Ti2ScSi2 [P4/mbm] by r²SCAN+SOC → unit cell volume 162.2 Å³, number of atoms in the cell 10, volume per atom 16.22 Å³
WTiO4 [P21/c] by MACE-MPA-0 (machine-learned potential) → unit cell volume (12 atoms) 138.6 Å³, volume per atom 11.55 Å³
Al2O3 [Cmc21] by r2SCAN → cell volume V (20 atoms) 262.8 Å³, volume per atom 13.14 Å³
Rb5SbS4Br2 [Amm2] by r²SCAN+rVV10 → unit cell volume (24 atoms) 887.5 Å³
CaAu [Cmcm] by HSE06 → cell volume V 230.1 Å³, number of atoms in the cell 8
Pt3SrSi2 [P6_3/mmc] by r2SCAN → volume of the conventional unit cell 222.8 Å³, number of atoms in the cell 12
Hf2Rh [Fd-3m] by r2SCAN → unit cell volume (96 atoms) 1862 Å³
Al3PSb2 [I-4m2] by LDA → conventional cell volume 304.0 Å³, number of formula units Z 2